Ba3PtAg2 (space group P2/m) by r²SCAN => states at Fermi level with spin-orbit coupling 0.62 per eV per atom
Pd5BiTe (space group P4/mmm) by r²SCAN => states at Fermi level with spin-orbit coupling 0.61 per eV per atom